Simulation summary

r2SCAN+U, scaled to measurement gives Mg6SSe5 in C2/m a Mn²⁺ emission energy (r2SCAN+U) of 1.87 eV.

r2SCAN+U, scaled to measurement gives corundum-type Mg4Nb2O9 a Mn²⁺ emission energy (r2SCAN+U) of 1.80 eV.

r2SCAN+U, scaled to measurement gives AgZn2F5 in Cmcm a Mn²⁺ emission energy (r2SCAN+U) of 2.11 eV.

r2SCAN+U, scaled to measurement gives Li10MgO16P4 in Pm a Mn²⁺ emission energy (r2SCAN+U) of 2.42 eV.

r2SCAN+U, scaled to measurement predicts that ClGaMgS3Zn in P2_1/c has a Mn²⁺ emission energy (r2SCAN+U) of 1.61 eV.